compound  space group  method  450 nm reflectance [%]  550 nm reflectance [%]  633 nm reflectance [%]  650 nm reflectance [%]
orthorhombic Ca3YS4  Pmmm, No. 47  r2SCAN  10  6  3  2
hexagonal Lu3Ni8Al  P6_3/mmc, No. 194  r2SCAN  54  60  61  61
La2TiIr3P4  P-4m2  r2SCAN  43  45  40  40
orthorhombic Nb2Ni3Rh3  Pmmm, No. 47  r2SCAN  65  65  65  65
monoclinic Hf2Se3  C2/m, No. 12  r2SCAN  23  23  36  39
monoclinic La3Ni2Ga4  C2/m, No. 12  r2SCAN  54  50  54  55
Ca3NiGa3Ge2  P-62m  r2SCAN  51  60  56  54
tetragonal La3Pd2B2N3  I4/mmm, No. 139  r2SCAN  26  21  25  27
monoclinic Nb2PtS6  C2/m, No. 12  r2SCAN+rVV10  34  34  33  32
HfTiRu2  P4/mmm  r2SCAN  55  56  56  56
Sc4Rh2Ga  R-3m  r2SCAN  40  41  51  51
tetragonal TiPd5Au2  I4/mmm, No. 139  r2SCAN  65  67  71  71
Sr2Ca2Ag15  R-3m  r2SCAN  65  77  81  81
orthorhombic RhPt14Sb  Cmmm, No. 65  r2SCAN  66  71  75  76
orthorhombic La2IrGe3  Fmmm, No. 69  r2SCAN  45  46  47  47
Mg2PdSn2  C2/m  r2SCAN  60  58  57  56
monoclinic La2Pt2Cu  C2/m, No. 12  r2SCAN  45  45  49  50
monoclinic Pd5Te7  C2/m, No. 12  r2SCAN  63  67  70  70
orthorhombic V2C  Pnma, No. 62  r2SCAN  54  56  57  57
tetragonal Sc2Ag2In  P4/mbm, No. 127  r2SCAN  48  55  52  51
triclinic Rh2IrZn9  P-1, No. 2  r2SCAN  49  53  55  56
tetragonal BaPd4Ag8  I4/mmm, No. 139  r2SCAN  48  51  57  58
monoclinic Ca2YScTe4  P2/m, No. 10  r2SCAN+rVV10  22  14  12  12
hexagonal Ti2CP  P6_3/mmc, No. 194  r2SCAN  47  47  47  46